Calculated properties

At the DFT (r2SCAN) level, Ta5Ti3C4 (Cm) shows a unit cell volume of 324.4 Å³ and a number of formula units Z of 2.
According to DFT (r2SCAN), PdCu3Au3 (R-3) has a unit cell volume (hexagonal axes) of 616.1 Å³ and a number of formula units Z of 6.
According to DFT (PBE), NiH (Fm-3m) has a unit cell volume (Z = 4) of 51.49 Å³.
According to DFT (PBE), Y4In3Sn (Im-3m) has a unit cell volume of 430.1 Å³ and a number of formula units Z of 2.
At the DFT (r2SCAN) level, Zr3Pd4Sb4 (I-42m) shows a unit cell volume of 504.6 Å³ and a number of formula units Z of 2.
According to DFT (PBEsol), Pb2MgSnTe4 (R3m) has a unit cell volume (hexagonal axes, Z = 3) of 743.6 Å³.
According to r2SCAN+rVV10, Cs2PbO2 (P2_1/c) has a unit cell volume (Z = 4) of 549.8 Å³ and a volume per atom of 27.49 Å³.
At the PET-MAD-S 1.6 (machine-learned potential) level, MoAlSi (P3212) shows a unit cell volume (Z = 3) of 127.3 Å³.
At the SevenNet-l3i5 (machine-learned potential) level, LaIrSbO (P4/nmm) shows a unit cell volume (Z = 2) of 167.5 Å³.
According to DFT (r2SCAN), La3CuAg2In3 (P-62m) has a unit cell volume of 226.4 Å³ and a number of atoms in the cell of 9.
According to rev-vdW-DF2, WTaSe2Te2 (P-6m2) has a unit cell volume (6 atoms) of 141.9 Å³.
At the DFT (r2SCAN) level, BaGeP2 (I-42d) shows a unit cell volume of 415.8 Å³ and a number of formula units Z of 4.
At the DFT (PBEsol) level, SiO2 (silicon(IV) oxide) (C2) shows a unit cell volume of 412.3 Å³ and a number of formula units Z of 8.
At the r2SCAN+rVV10 level, Rb9In4As7 (Cmce) shows a unit cell volume of 5506 Å³, a number of formula units Z of 8 and a volume per atom of 34.41 Å³.
According to TM, SrSb (P63/mmc) has a unit cell volume of 145.5 Å³ and a number of atoms in the cell of 4.
According to DFT (PBE), B1 beryllium telluride has a unit cell volume (Z = 4) of 153.5 Å³ and a volume per atom of 19.19 Å³.